First-principles data

compound	symmetry	theory	remark	result
amorphous Al35Si35K25Sr5 oxide	-	r2SCAN+rVV10	a learned potential made the glass; the cells have voids	harmonic lattice specific heat CV at 100 K 0.308 J/(g K); harmonic lattice specific heat CV at 150 K 0.444 J/(g K); harmonic lattice specific heat CV at 200 K 0.554 J/(g K); harmonic lattice specific heat CV at 250 K 0.643 J/(g K); harmonic lattice specific heat CV at 300 K 0.716 J/(g K); harmonic lattice specific heat CV at 400 K 0.823 J/(g K)
Fe-Au-Zn compound FeAu4Zn3	No. 123	WC	-	net spin moment 0.4 μB/atom